- TiFeCoSi (F-43m), +1.5% (001) biaxial strain: PBEsol+DMFT electronic specific-heat coefficient γ 22.340 mJ/(mol K²)
- YZr2Ga6 (P6/mmm): r2SCAN E_hull 65 meV atom⁻¹, cohesive energy E_c 4.24 eV per atom, total DOS at the Fermi energy 0.29 per eV per atom, γ_bare 6.21 mJ/(mol K²), density ρ 6.85 g/cc
- YRh2Al5 (Immm): r2SCAN E_hull 138 meV atom⁻¹, cohesive energy E_c 4.91 eV per atom, total DOS at the Fermi energy 0.45 per eV per atom, γ_bare 8.48 mJ/(mol K²), density ρ 5.12 g/cc
- B11 TiAg: r2SCAN constant-volume heat capacity (Cv, 50 K) 15.2 J/(mol K), constant-volume heat capacity (Cv, 100 K) 31.8 J/(mol K), constant-volume heat capacity (Cv, 200 K) 43.6 J/(mol K), constant-volume heat capacity (Cv, 298 K) 46.8 J/(mol K), constant-volume heat capacity (Cv, 600 K) 49.2 J/(mol K), constant-volume heat capacity (Cv, 1000 K) 49.6 J/(mol K)
- Sr8Bi5S (I-4): r2SCAN+rVV10 E_hull 47 meV atom⁻¹, cohesive energy E_c 3.51 eV per atom, total DOS at the Fermi energy 0.51 per eV per atom, γ_bare 16.7 mJ/(mol K²), density ρ 5.95 g/cc, formation energy per atom including spin-orbit coupling -1.271 eV per atom
- Ba2Ag3In5 (Ibam): r2SCAN E_hull 18 meV atom⁻¹, cohesive energy E_c 2.88 eV per atom, total DOS at the Fermi energy 0.50 per eV per atom, γ_bare 11.7 mJ/(mol K²), density ρ 7.06 g/cc
- NiGeS2 (P4/nmm): PBEsol+DMFT electronic specific-heat coefficient γ 3.564 mJ/(mol K²)
- amorphous Co-B-Nb alloy (24 at.% B and 13 at.% Nb, balance Co): r2SCAN (remark: a learned potential made the glass) vibrational contribution to the entropy at room temperature 2.96 k_B per atom, E_ZPE 50.7 meV atom⁻¹
- Sc4MgRu3 (P4/mmm): r2SCAN E_hull 37 meV atom⁻¹, cohesive energy E_c 5.06 eV per atom, total DOS at the Fermi energy 0.50 per eV per atom, γ_bare 9.36 mJ/(mol K²), density ρ 6.02 g/cc
- Hf4MnZn3 (P4/mmm): r2SCAN E_hull 21 meV atom⁻¹, cohesive energy E_c 4.34 eV per atom, total DOS at the Fermi energy 0.36 per eV per atom, γ_bare 6.72 mJ/(mol K²), density ρ 11.66 g/cc, formation energy per atom including spin-orbit coupling -0.210 eV per atom
- Zr3CuZn3 (Imm2): r2SCAN E_hull 65 meV atom⁻¹, cohesive energy E_c 3.87 eV per atom, total DOS at the Fermi energy 0.62 per eV per atom, γ_bare 10.29 mJ/(mol K²), density ρ 7.14 g/cc
- Co2Rh (C2/m): r2SCAN E_hull 10 meV atom⁻¹, cohesive energy E_c 4.98 eV per atom, total DOS at the Fermi energy 0.78 per eV per atom, γ_bare 5.55 mJ/(mol K²), density ρ 10.13 g/cc
- InCrF6 (R-3): r2SCAN+U constant-volume heat capacity (Cv, 50 K) 29.6 J/(mol K), constant-volume heat capacity (Cv, 100 K) 76.8 J/(mol K), constant-volume heat capacity (Cv, 200 K) 136.0 J/(mol K), constant-volume heat capacity (Cv, 298 K) 163.2 J/(mol K), constant-volume heat capacity (Cv, 600 K) 188.8 J/(mol K), constant-volume heat capacity (Cv, 1000 K) 195.2 J/(mol K)
- MgAgAu (Cmcm): r2SCAN E_hull 35 meV atom⁻¹, cohesive energy E_c 3.04 eV per atom, total DOS at the Fermi energy 0.24 per eV per atom, γ_bare 1.71 mJ/(mol K²), density ρ 10.51 g/cc, formation energy per atom including spin-orbit coupling -0.381 eV per atom
- a-B0.873N0.127:H (21 at.% H, 1.824 g/cm3): r2SCAN+rVV10 (remark: a learned potential made the glass; the alloy has partly unmixed) vibrational contribution to the entropy at room temperature 0.802 k_B per atom, E_ZPE 157 meV atom⁻¹
- VAu (P4/mmm): PBEsol+DMFT (remark: not the ground state) electronic specific-heat coefficient γ 11.826 mJ/(mol K²)